- Nb15MoO40F (C2), (10-1) surface, ending in O over Nb (out of NbO), O, O (out of NbO), Nb (out of NbO), O, O (out of NbO), O, Nb (out of NbO), O, O (out of NbO), O and Nb, from the bulk band edges: DFT-r2SCAN surface ionization energy 6.63 eV
- monoclinic N3ThV(22-1) surface (C2/c): DFT-r2SCAN surface ionization energy 4.74 eV
- CuZnVO4 (I212121), (011) surface: r2SCAN+U+rVV10 surface ionization energy 5.41 eV
- Mg3ZnO4 (P-43m), (110) surface, ending in Mg2O2 over MgZnO2, from the bulk band edges: DFT-HSE06 surface ionization energy 6.67 eV
- rhombohedral AlBN2(11-20) surface (R3m), 7.1 Å thick layer: DFT-HSE06 surface ionization energy 5.57 eV
- tetragonal silver zinc tin sulfide (Ag2ZnSnS4) (I-4), (001) face, top layer half a plane of AgZn, then 2 S, from the bulk band edges: DFT-r2SCAN surface ionization energy 4.88 eV
- double perovskite GeLa2MgO6(10-14) surface: DFT-r2SCAN surface ionization energy 6.32 eV
- trigonal BaCa2P2(0001) surface (P-3m1), top layer Ca, then P, from the bulk band edges: DFT-HSE06 surface ionization energy 3.31 eV
- monoclinic BGaH3NaO10P2(10-1) surface (C2/c), top layer half a plane of O, then P, HO, O, half a plane of O and O, from the bulk band edges: DFT-HSE06 surface ionization energy 11.27 eV
- tetragonal Mg2SnTe4(100) surface (I-4): r2SCAN+rVV10 surface ionization energy 5.49 eV
- monoclinic Fe2LiN3Sr2(010) surface (C2/c), top layer 2 Sr, then N, from the bulk band edges: DFT-r2SCAN surface ionization energy 1.84 eV
- AgPtF6 (P-1), (01-1) surface, ending in F over F and 2 F, from the bulk band edges: DFT-HSE06 surface ionization energy 9.21 eV
- orthorhombic As3Br2ClZn6(010) surface (Pbam): r2SCAN+rVV10 surface ionization energy 5.62 eV
- SrYAgSe3 (P21/m), (010) surface, 8.2 Å film: DFT-HSE06 surface ionization energy 5.69 eV
- tetragonal CrKNa2O4(100) surface (I-42m), 14.4 Å thick layer: r2SCAN+rVV10 surface ionization energy 3.91 eV
- monoclinic BiCuO2(11-2) surface (P2_1/m), top layer BiO, then CuO, from the bulk band edges: DFT-HSE06 surface ionization energy 5.12 eV
- CaBiO3 (P21/c), (010) surface, ending in O over O and CaO, from the bulk band edges: DFT-r2SCAN surface ionization energy 4.97 eV
- orthorhombic CrS3Th(001) surface (Pnma), top layer S, then 2 Cr, from the bulk band edges: DFT-HSE06 surface ionization energy 4.71 eV
- tetragonal Cd3Se4Sn(100) surface (I-42m), 6.2 Å thick layer: AM05 surface ionization energy 5.53 eV
- H3OBr, neutral O vacancy in a sheet, 35-atom cell: DFT-r2SCAN (remark: doubtful) ionization energy 7.63 eV
- monoclinic BiRbS4Si(010) surface (P2_1/c), top layer half a plane of S, then half a plane of S and S, from the bulk band edges: DFT-HSE06 surface ionization energy 6.50 eV
- orthorhombic ordered Mg0.5Zn0.5S(010) surface (Pmc2_1), top layer ZnS, then MgS, from the bulk band edges: DFT-HSE06 surface ionization energy 7.36 eV
- tetragonal ordered Sr1.5Ca0.5MnO4(001) surface (P4mm), top layer O, then Sr, MnO2 and Sr, from the bulk band edges: r2SCAN+U surface ionization energy 3.83 eV
- Rb2AgNbS4 (Fddd), (011) surface, ending in Rb over S, from the bulk band edges: DFT-HSE06 surface ionization energy 4.80 eV
- orthorhombic P4Sr3(130) surface (Fdd2), top layer P, then 3 P, from the bulk band edges: DFT-HSE06 surface ionization energy 4.07 eV
- trigonal ordered Mg0.125Zn0.875O(21-30) surface (P3m1), top layer MgZnO2, then Zn2O2, from the bulk band edges: DFT-r2SCAN surface ionization energy 5.98 eV
- monoclinic Br6Ca2Pb (C2/m), atomically thin sheet, number of layers: 1: rVV10 surface ionization energy 7.17 eV
- beta-lanthanum scandium borate(11-23) surface, top layer O, then 2 O, O and La, from the bulk band edges: DFT-r2SCAN surface ionization energy 6.74 eV